[r2SCAN+rVV10] Sn3Sb in Imm2: density ρ = 7.16 g/cm^3
[HSE] orthorhombic Ba₅As₂OS in Cmc2₁, no. 36: calculated minimum direct band gap = 1.15 eV, calculated E_g^SOC = 1.13 eV